Task: estimate the r²SCAN+U+rVV10 result for Br8Fe2KLi (space group P-3).
Answer: conduction-band effective mass 23.00 m_0

Q: What does r²SCAN with spin–orbit coupling give for SiH2SeS (space group P1)?
A: The r2SCAN band gap with spin-orbit coupling is 1.07 eV.

Task: estimate the r²SCAN result for LaZn2 (space group P6_3/mmc).
Answer: reflectance at 450 nm 69 %, reflectance at 550 nm 73 %, reflectance at 633 nm 69 % and reflectance at 650 nm 68 %

Task: estimate the r²SCAN result for Ga2TaZn (space group I-4m2).
Answer: Fermi-level DOS including spin-orbit effects 0.26 per eV per atom